DFT results

HSE12 predicts that the Y₃CuZn₂ (101) surface (space group P4/mmm, #123) (t_film = 13.2 Å) has a calculated band gap of 0.00 eV.
TM predicts that a neutral Cu-on-Ru antisite (site 2 of 2) in Ru2Ni3CuAl6 (space group P4mm) (48-atom cell) has a mean density of states in a window of roughly ±0.4 eV centred on EF of 0.373 states/eV per atom.
r2SCAN gives CaY2O4 (space group Fd-3m) an elastic constant C11 of 167 GPa, an elastic constant C12 of 96.9 GPa and an elastic constant C44 of 62.6 GPa.
PBEsol predicts that ZnHg₄Se₂Te₃ (space group I4̄m2, #119) has a lowest ω_opt(Γ) (< 0 if imaginary) of 16.35 cm-1.
r2SCAN gives Sc₆CuGaC₂ (space group Fm3̄m, #225) (remark: the magnetic order is undecided) a magnetization M of 0.19 μ_B/atom.
r2SCAN gives triclinic copper tungstate (temp. 600 K) an upper cut-off frequency enclosing 50% of the integrated spectral thermal conductivity κ(ω) of 62 cm-1 and an upper cut-off frequency enclosing 90% of the integrated spectral thermal conductivity κ(ω) of 290 cm-1.
PBEsol+DMFT gives TiMo₂CrC₄ (space group Pmm2, #25) a maximum PM-phase persistent d-shell moment of 0.182 μB, a maximum instantaneous local moment of a d shell of 1.844 μB and a quasiparticle mass enhancement of 1.130.
r2SCAN predicts that the La₂Rh₃Sn₅ (110) surface (space group Ibam, #72) (outermost layer half a layer of Rh, subsurface Sn) has a directionally averaged tensile surface stress of 0.4 N/m.
r²SCAN+SOC predicts that CeTh₂O₆ (space group P3̄m1, #164) has an energy separation of the spin-split valence bands of 0.00 meV, a valence-band linear Rashba/Dresselhaus spin-splitting coefficient of 0.00 eV Å, a conduction band spin-splitting energy of 0.00 meV and a CB spin-splitting coefficient α of 0.00 eV Å.
r2SCAN gives NaBa₂Fe₂N₃ (space group C2/c, #15) an electron DOS mass mde of 4.3 m_e, an effective conduction band density of states (300 K) of 2.3e+20 cm⁻³, an energy difference from the first conduction band to the next with the same spin of 0.00 eV, an effective mass of holes of 1.2 m_e, a valence band DOS mass of 4.4 m_e and an effective DOS Nv (T = 300 K) of 2.3e+20 cm⁻³.
r2SCAN predicts that SrCa₂MgPd (space group P4/mmm, #123) has an average atomic basin volume of strontium from Bader analysis of 32.9 Å³, an average atomic basin volume of calcium from Bader analysis of 20.1 Å³, an average atomic basin volume of magnesium from Bader analysis of 21.9 Å³ and an average atomic basin volume of palladium from Bader analysis of 67.4 Å³.
r²SCAN+U and HSE06 gives Ni2FeO2(BO3) (space group Pbam) a static dielectric constant of 11.6.
r²SCAN+rVV10 predicts that Rb₃PaGe₂Se₆ (space group C2/m, #12) has an electron occupation of the 4p subshell per rubidium atom of 6.0, a barycentre of the filled part of the Rb 4p band referenced to the valence band edge Ev of -11.12 eV, an electron occupation of the 6d subshell per protactinium atom of 2.8, an electron occupation of the 5f subshell per protactinium atom of 1.6, a barycentre of the filled part of the Pa 5f band referenced to the valence band edge Ev of -1.21 eV and an electron occupation of the 4s subshell per germanium atom of 1.9.
r²SCAN+rVV10 predicts that Se₈₃As₁₇ glass (remark: a learned potential made the glass; its conductivities tend to be high) has an amorphous limit of thermal conductivity (Cahill–Pohl) at room temperature of 0.23 W/(m K), a high-T Cahill-Watson-Pohl minimum thermal conductivity of 0.24 W/(m K), a longitudinal sound speed cL of 2.02 km/s and a transverse speed of sound of 1.06 km/s.
r²SCAN+rVV10 with HSE06 band edges predicts that RuS₂(100)/Si(100) has an Ev(RuS₂) - Ev(Si) of -0.87 eV and an Ec(RuS₂) - Ec(Si) of -0.23 eV.
r2SCAN gives ScAl₄N₅ (space group I4̄m2, #119) (uniaxial ε_[100] = -2.25%, ε⊥ = 0) a strain energy of 7.288 meV per atom and a stress along the uniaxial loading direction (positive for tension) of -9.095 GPa.